First-principles data

C12H4B2Br2Cl4 [C2/c]; r2SCAN+rVV10; elastic constant C46 1.8 GPa
Li7CuSi2 [Pnma]; r2SCAN meta-GGA; elastic constant C44 19.8 GPa; elastic constant C55 8.2 GPa; elastic constant C66 27.5 GPa
Sr2P4O12·6H2O [P-1]; r2SCAN meta-GGA; elastic constant C24 3.6 GPa; elastic constant C25 0.1 GPa; elastic constant C26 7.6 GPa; elastic constant C34 2.6 GPa; elastic constant C35 -0.9 GPa; elastic constant C36 -2.0 GPa
CsPO2N2H4 [P43212]; r2SCAN meta-GGA; elastic constant C11 37.9 GPa; elastic constant C12 20.0 GPa; elastic constant C13 12.0 GPa; elastic constant C33 39.4 GPa; elastic constant C44 10.4 GPa; elastic constant C66 19.1 GPa
CsPuP2S7 [P21/c]; r2SCAN+rVV10; elastic constant C44 13.4 GPa; elastic constant C55 13.1 GPa; elastic constant C66 10.1 GPa; elastic constant C15 -0.7 GPa; elastic constant C25 1.7 GPa; elastic constant C35 -4.8 GPa
Mg4GaGe3 [Pmm2]; r2SCAN meta-GGA; elastic constant C44 11.2 GPa; elastic constant C55 14.0 GPa; elastic constant C66 20.9 GPa
Hf2ZrSi2 [P4/mbm]; r2SCAN meta-GGA; elastic constant C11 305 GPa; elastic constant C12 59.0 GPa; elastic constant C13 96.0 GPa; elastic constant C33 200 GPa; elastic constant C44 117 GPa; elastic constant C66 93.2 GPa
Ag2CrV2S6 [C2/m]; r2SCAN meta-GGA; elastic constant C44 2.4 GPa; elastic constant C55 2.3 GPa; elastic constant C66 38.8 GPa; elastic constant C15 -0.1 GPa; elastic constant C25 2.2 GPa; elastic constant C35 0.6 GPa
ordered Ga0.25Al0.75As [P-43m]; r2SCAN meta-GGA; elastic constant C11 117 GPa; elastic constant C12 54.3 GPa; elastic constant C44 58.5 GPa
Tb3NiSi2 [Pnma]; r2SCAN meta-GGA; elastic constant C44 65.6 GPa; elastic constant C55 49.4 GPa; elastic constant C66 60.4 GPa
C10H16Ag2I4N4 [P-1]; r2SCAN+rVV10; elastic constant C44 5.8 GPa; elastic constant C55 3.1 GPa; elastic constant C66 5.6 GPa; elastic constant C14 0.3 GPa; elastic constant C15 1.3 GPa; elastic constant C16 1.3 GPa
Na2Pd(SeO4)2 [P-1]; r2SCAN meta-GGA; elastic constant C45 0.6 GPa; elastic constant C46 0.7 GPa; elastic constant C56 -5.2 GPa